DFT results

Rb$_{2}$PbZnO$_{4}$ [I$\bar{4}$, no. 82] / r²SCAN shifted to the HSE06 gap / theoretical absorption onset energy minus bandgap: 0.03 eV / energy at which direct absorption first reaches 10 per micrometre: 2.98 eV / linear absorption coefficient (direct transitions, 589 nm): 0.00 per μm / theoretical maximum power conversion efficiency of a 0.5 μm thick solar cell from direct absorption: 15.8 %
Ca$_{2}$TlInBr$_{5}$Cl [P1, no. 1] / MACE-MPA-0 (machine-learned potential) / formation enthalpy: -1.7 eV per atom
ordered In$_{0.875}$Al$_{0.125}$As [R3m, no. 160] / PET-MAD-S 1.6+D3(BJ) (machine-learned potential) / directionally averaged lattice thermal conductivity κ$_{L}$ at room temperature: 15.64 W/m·K / lattice thermal conductivity perpendicular to the c axis at room temperature: 16.88 W/m·K / κ$_{L}$,c(300 K): 13.17 W/m·K / average lattice thermal conductivity of the isotopically pure crystal at room temperature: 15.66 W/m·K
cubic boron monoarsenide [F$\bar{4}$3m, no. 216], $\mathrm{Va_{As}}$–$\mathrm{Be_{B}}$ center / HSE06 (remark: Be_B–v_As can rearrange into a lower defect; shallow levels aren't counted) / most positive stable net charge: 0 e
LaPuZn2As2O2 [P4mm] / r²SCAN shifted to the HSE06 gap / refractive index in the long-wavelength limit: 3.11 / electronic dielectric constant: 9.66 / n(589 nm): 3.36 / long-wavelength birefringence: 0.249 / Δn at 589 nm: 0.202 / energy at which direct absorption first reaches 1 per micrometre: 1.27 eV
W$_{3}$Mn$_{20}$C$_{6}$ [R$\bar{3}$m, no. 166] / r2SCAN / EFG tensor eigenvalue V$_{zz}$ for C: 0.58 ×10²¹ V/m² / electric field gradient asymmetry η at the carbon nucleus: 0.77
ordered Sn$_{0.4}$Si$_{0.5}$Ge$_{0.1}$ [Imm2, no. 44] / PBEsol / bulk modulus B: 64 GPa
lithium yttrium bromide [C2/c, no. 15] / r²SCAN+rVV10 shifted to the HSE06 gap / n(589 nm) nearly ⊥ ab: 1.87 / refractive index at 589 nm in a direction 4° from the a axis: 1.89 / refractive index along the b axis at 589 nm: 1.89
BeZnS$_{2}$(100) slab [Pna2$_{1}$, no. 33], thickness t = 6.2 Å / HSE06 / theoretical band gap E$_{g}$: 4.3 eV
GdAlO3 perovskite [Pnma], (001) surface, ending in 2 O over O / r2SCAN / energy of occupied surface states above the valence band maximum: 0.45 eV / surface LUMO depth below the bulk conduction band minimum: 0.47 eV / average surface stress (f$_{xx}$ + f$_{yy}$)/2 (positive in tension): 3.5 N/m
Rb$_{2}$TeSe$_{2}$ [Cmc2$_{1}$, no. 36] / r²SCAN+rVV10 (remark: without LO-TO splitting) / highest optical phonon frequency at Γ: 216 cm-1
LiBeH3 [C2] / r2SCAN / formation enthalpy: -0.3 eV per atom
LaPdAu$_{2}$ [Pmmn, no. 59] / r2SCAN / real permittivity ε′ at 633 nm: -1.2 / imaginary part of the dielectric function at 633 nm: 12
zinc diarsenide(111) slab [C2/c, no. 15] / r2SCAN / surface formation energy: 0.5 J/m^2
Ca8PdPt5 [I-4] / r2SCAN / worst-axis resistivity scaling figure of merit ρ$_{0}$ × λ: 29.4 ×10⁻¹⁶ Ω m²
Gd$_{2}$CoSiI$_{2}$ [P3m1, no. 156] / r²SCAN+rVV10 / abs(m$_{spin}$) on Gd (SOC): 7.11 μ_B / abs(m$_{spin}$) on Co (SOC): 1.08 μ_B / total spin magnetization with SOC: 13.65 μB per formula unit